monoclinic VTaHf₂S₄Se₄ (No. 12) by DFT (LDA) (remark: another spin order may be lower) -> total spin moment 1.75 μB per formula unit
orthorhombic sodium tantalum telluride Na₃TaTe₄ (No. 31) by r2SCAN+rVV10 -> total spin moment 0.00 μB per formula unit
VCrMnGe (F-43m) by DFT-PBEsol (remark: doubtful) -> total spin moment 1.91 μB per formula unit
tetragonal lanthanum platinum antimonide La₂Pt₂Sb (No. 127) by DFT-PBE -> total spin moment 0.00 μB per formula unit
cubic palladium cadmium antimonide PdCdSb (No. 216) by DFT-PBE -> total spin moment 0.00 μB per formula unit
tetragonal sodium manganese phosphide NaMn₄P₃ (No. 123) by DFT-r2SCAN -> total spin moment 0.00 μB per formula unit
orthorhombic tantalum germanide TaGe (No. 62) by r2SCAN+rVV10 -> total spin moment 0.00 μB per formula unit
Co2As2O7 (P-31m) by PBE+U -> total spin moment 0.00 μB per formula unit
tetragonal potassium manganese phosphide K₂MnP (No. 129) by DFT-PBE -> total spin moment 0.00 μB per formula unit
tetragonal MnPb₂NSb (No. 123) by DFT-HSE06 (remark: not the ground state) -> total spin moment 4.7 μB per formula unit
Cs2Bi2PaS6 (C2/m) by r2SCAN+rVV10 -> total spin moment 1.00 μB per formula unit
tetragonal intermetallic Sr₆InGa (No. 139) by DFT-r2SCAN -> total spin moment 0.54 μB per formula unit
hexagonal lithium carbide LiC₂ (No. 191) by DFT-PBE -> total spin moment 0.00 μB per formula unit
Co3NiAl4 (Im-3m) by revTPSS (remark: another spin order may be lower) -> total spin moment 1.11 μB per formula unit
orthorhombic iron nickel chloride FeNiCl₄ (No. 65) by optB88-vdW (remark: another spin order may be lower) -> total spin moment 2.27 μB per formula unit
tetragonal intermetallic BaPdSn₃ (No. 107) by DFT-r2SCAN -> total spin moment 0.00 μB per formula unit